Sc2PdAu (space group P4/mmm) by r2SCAN → unit cell volume (Z = 1) 74.52 Å³, volume per atom 18.63 Å³
SrGdAgS3 (space group C2/m, no. 12) by r2SCAN+rVV10 → unit cell volume 565.7 Å³, number of atoms in the cell 24
Zn2Cd2SSe2Te (space group Amm2, no. 38) by r2SCAN → unit cell volume 420.3 Å³, number of atoms in the cell 16, volume per atom 26.27 Å³
NiIr2Se4 (space group C2/m, no. 12) by SevenNet-l3i5 (machine-learned potential) → unit cell volume 264.3 Å³, number of formula units Z 2
SrZrP2O8 (space group C2/m, no. 12) by r2SCAN+D3(BJ)-ATM → unit cell volume (24 atoms) 331.2 Å³
wurtzite GaSb (space group P63mc) by PET-OMat-S (machine-learned potential) → unit cell volume (4 atoms) 120.2 Å³, volume per atom 30.04 Å³
Cd5S4Te (space group I-4m2, no. 119) by r2SCAN → unit cell volume 543.2 Å³, number of formula units Z 2
Y2Nb3C4 (space group C2/m, no. 12) by PBEsol → unit cell volume (Z = 2) 248.1 Å³
ruthenium diselenide (space group C2/m, no. 12) by HSE06+D3(BJ) → unit cell volume 221.8 Å³, number of atoms in the cell 12
SrPt4As6 (space group C2/c, no. 15) by HSE06 → unit cell volume 862.0 Å³, number of formula units Z 4
NbMoO4 (space group Pmn2_1, no. 31) by PBE → unit cell volume (12 atoms) 139.1 Å³
Ca2Zn3S4Se (space group I-4m2, no. 119) by MACE-MPA-0+D3(BJ) (machine-learned potential) → unit cell volume (Z = 2) 479.7 Å³